First-principles data

compound	space group	case	functional	result
Ca2BiO2(AsO4)	Cmc21	La on Ca's site	r2SCAN with HSE06 band edges	no. of unpaired electrons for defect charge +1 0.00; no. of unpaired electrons for defect charge 0 1; no. of unpaired electrons for defect charge -1 0.00
beta-LiAsSe2	-	Ge dopant on an As site (Ge_As), in the growth limit that most favours this defect	r2SCAN with HSE06 band edges	formation energy in the +1 charge state with the Fermi level at the valence band maximum 0.41 eV; formation energy in the 0 charge state with the Fermi level at the valence band maximum 1.09 eV; formation energy in the -1 charge state with the Fermi level at the valence band maximum 1.49 eV